DFT results

* pseudobrookite TiFe2O5: r2SCAN+U OH adsorption free energy 1.52 eV, oxygen evolution overpotential η 1.00 V, reaction Gibbs energy ΔG of the OH-to-O step 2.23 eV, unsigned offset of the step free energy ΔG(OH → O) from 1.6 eV 0.63 eV